Within DFT-r2SCAN, Cu2InAlSe3S (P1) is found to have a cell volume of 177.1 Å³ and a number of formula units Z of 1.

Within DFT-r2SCAN, In2IrCoLa6 (I4/mmm, #139) is found to have a cell volume V (20 atoms) of 645.6 Å³ and a volume per atom of 32.28 Å³.

Within HSEsol, GaZnF5 (C2/c, #15) is found to have a cell volume V (Z = 4) of 330.7 Å³ and a volume per atom of 11.81 Å³.

Within DFT-PBEsol, Ga2In4P5As (P3m1, #156) is found to have a unit cell volume of 288.7 Å³ and a number of formula units Z of 1.

copper(II) hexafluorotitanate (C2/c, #15) was studied in DFT-r2SCAN, where its unit-cell volume equals 387.5 Å³, its number of formula units Z equals 4 and its volume per atom equals 12.11 Å³.

bcc nickel was studied in EAM (force field), where its unit cell volume (2 atoms) equals 22.10 Å³.

In2GaSb3 (P3m1) was studied in PET-OMAD-S (machine-learned potential), where its volume of the unit cell equals 195.4 Å³ and its number of formula units Z equals 1.

BiAlPbBaO6 (F-43m, #216) was studied in DFT-PBEsol, where its volume of the conventional unit cell equals 521.4 Å³ and its number of formula units Z equals 4.

NiPd4Co4 (I4/mmm, #139) was studied in EAM (force field), where its conventional cell volume equals 233.4 Å³, its number of formula units Z equals 2 and its volume per atom equals 12.97 Å³.

Sn4Co5Ho18 (Pm, #6) was studied in DFT-PBE, where its unit-cell volume (Z = 1) equals 686.9 Å³ and its volume per atom equals 25.44 Å³.

Al4PdLaGe2 (R-3m, #166) was studied in HSE12, where its volume of the conventional unit cell (hexagonal axes) equals 488.5 Å³ and its number of atoms in the cell equals 24.

LiPt7 (Fm-3m) was studied in GFN1-xTB (tight binding), where its conventional cell volume (32 atoms) equals 500.2 Å³ and its volume per atom equals 15.63 Å³.